Simulation summary

| Formula | Symmetry | Theory | Energy above the convex hull [meV/atom] | Cohesion energy [eV/atom] | DOS at EF [per eV per atom] | Sommerfeld parameter γ from the bare DOS at EF [mJ/(mol K²)] | Density [g/cm^3] |
|---|---|---|---|---|---|---|---|
| Mg2Ag6Zn | P42/mnm | r2SCAN | 5 | 2.57 | 0.23 | 4.95 | 8.24 |